Calculated properties

compound	space group	theory	result	experimental value
K3BrCl2	P-3m1	r²SCAN+rVV10	energy above the convex hull 2 meV/atom; cohesive energy (E_coh) 3.33 eV per atom; density ρ 2.33 g/cm³	-
MgAg2SiS4	I-4, #82	DFT (r2SCAN)	energy above the convex hull 6 meV/atom; cohesive energy (E_coh) 3.78 eV per atom; density ρ 3.80 g/cm³	-
ThCdBa2S5	Cmc2_1, #36	r²SCAN+rVV10	energy above the convex hull 23 meV/atom; cohesive energy (E_coh) 5.12 eV per atom; density ρ 5.29 g/cm³; energy of formation including the spin-orbit interaction -2.064 eV per atom	-
SrIn2TiF8	P2/m	r²SCAN+U+rVV10	energy above the convex hull 143 meV/atom; density ρ 4.25 g/cm³	-
LaCsGe2Br8	P-1, #2	r²SCAN+rVV10	energy above the convex hull 104 meV/atom; cohesive energy (E_coh) 3.40 eV per atom; density ρ 3.94 g/cm³	-
Na2YSbTe4	P2/m	r²SCAN+rVV10	energy above the convex hull 5 meV/atom; cohesive energy (E_coh) 3.48 eV per atom; density ρ 5.11 g/cm³; energy of formation including the spin-orbit interaction -1.040 eV per atom	-
TcCsH2Br8	P-1, #2	r²SCAN+rVV10	energy above the convex hull 58 meV/atom; cohesive energy (E_coh) 2.66 eV per atom; density ρ 4.30 g/cm³	-
α-LaB3O6	-	DFT (r2SCAN)	energy above the convex hull 7 meV/atom; cohesive energy (E_coh) 6.93 eV per atom; density ρ 4.20 g/cm³	density = 4.2 g/cm³ (single crystal, X-ray density, X-ray diffraction)
Tl2AgAsSe4	P1	r²SCAN+rVV10	energy above the convex hull 13 meV/atom; cohesive energy (E_coh) 2.97 eV per atom; density ρ 6.98 g/cm³; energy of formation including the spin-orbit interaction -0.218 eV per atom	-
CuGdSrTeS2	Cmcm, #63	r²SCAN+rVV10	energy above the convex hull 59 meV/atom; cohesive energy (E_coh) 4.89 eV per atom; density ρ 5.37 g/cm³; energy of formation including the spin-orbit interaction -1.716 eV per atom	-
SnK3Sb3	Cm, #8	r²SCAN+rVV10	energy above the convex hull 14 meV/atom; cohesive energy (E_coh) 2.58 eV per atom; density ρ 3.83 g/cm³; energy of formation including the spin-orbit interaction -0.495 eV per atom	-
MnTi3Sn2P6O24	R3, #146	r²SCAN+U	energy above the convex hull 5 meV/atom; density ρ 3.53 g/cm³; energy of formation including the spin-orbit interaction -2.610 eV per atom	-